Computed values

Task: estimate the HSE06 hybrid DFT result for SrCoF5 (#15).
Answer: electronic dielectric constant 2.21, refractive index n 1.49, birefringence 0.053, below-bandgap Fresnel reflectance 0.038 and electronic polarizability 7.60 Å³ per formula unit

Task: estimate the r2SCAN and HSE06 result for rutile-type PdF2 (#136).
Answer: electronic dielectric constant 3.30, ionic part of the relative permittivity 2.47, refractive index n 1.82, birefringence 0.005, below-bandgap Fresnel reflectance 0.084 and electronic polarizability 4.36 Å³ per formula unit

Q: What does r2SCAN meta-GGA give for Ba3CdTa2O9 (#164)?
A: The electronic dielectric constant is 4.37, the ionic part of the relative permittivity is 41.1, the refractive index n is 2.09, the birefringence is 0.023, the below-bandgap Fresnel reflectance is 0.125 and the electronic polarizability is 27.6 Å³ per formula unit.

Q: What does r2SCAN+U and HSE06 give for MgNi4CoO8 (#2)?
A: The electronic dielectric constant is 5.55, the ionic part of the relative permittivity is 4.02, the refractive index n is 2.36, the birefringence is 0.669, the below-bandgap Fresnel reflectance is 0.163 and the electronic polarizability is 20.1 Å³ per formula unit.